Task: estimate the DFT-r2SCAN result for Li2Ba2US5 (C2/m).
Answer: CBM effective mass 9.60 m0

Task: estimate the DFT-r2SCAN result for NaLi2TcO4 (I-42m).
Answer: CBM effective mass 8.60 m0

Q: What does DFT-r2SCAN give for CaGeS2 (Pmn21)?
A: The CBM effective mass is 0.43 m0.

Q: What does r2SCAN+rVV10 give for C5H5ON3 (P-1)?
A: The CBM effective mass is 2.60 m0.

Q: What does r2SCAN+rVV10 give for Cs2NaNdBr6 (Fm-3m)?
A: The CBM effective mass is 1.60 m0.

Task: estimate the rev-vdW-DF2 result for Sn2SiGeS4Se4 (P1) (remark: doubtful: the gap is so narrow that the bands may be inverted).
Answer: CBM effective mass 0.40 m0

Task: estimate the DFT-r2SCAN result for Ho4Zr3O12 (P-1).
Answer: CBM effective mass 1.80 m0

Q: What does r2SCAN+rVV10 give for Ba2TmInSe5 (Cmc21)?
A: The CBM effective mass is 0.27 m0.

Task: estimate the r2SCAN+rVV10 result for S2O6I2F2 (P212121).
Answer: CBM effective mass 6.70 m0

Q: What does optPBE-vdW give for BaMoSe4 (I41/a)?
A: The CBM effective mass is 0.91 m0.

Q: What does DFT-r2SCAN give for Ba2ScAuO6 (Fm-3m) (remark: doubtful)?
A: The CBM effective mass is 0.53 m0.

Task: estimate the WC result for CdMgSeTe (Pmn21).
Answer: CBM effective mass 0.12 m0

Task: estimate the r2SCAN+rVV10 result for Cs3HoTm2Se6 (C2/m).
Answer: CBM effective mass 0.45 m0

Task: estimate the r2SCAN+U result for Cr2TcAsO6 (P1).
Answer: CBM effective mass 2.00 m0

Task: estimate the r2SCAN+rVV10 result for Na2NpSbTe4 (P2/m).
Answer: CBM effective mass 0.26 m0

Task: estimate the TM result for Al4BN5 (R3m).
Answer: CBM effective mass 0.39 m0